Crystal  Space group  Functional  Result
Cs₂NiAlO₄  I-4  r2SCAN+U  volumetric mass density 4.98 g/cm³; E_hull (compound itself excluded from the hull) 89 meV/atom
Sr2Hg  I4/mmm  DFT-r2SCAN  bulk resistivity at room temperature 21 uOhm cm
(NO2)AgF4  I4/m  r2SCAN+rVV10  ΔEf -0.8 eV per atom
LuOBr  P4/nmm  vdW-DF3-opt2  ΔEf -3.0 eV per atom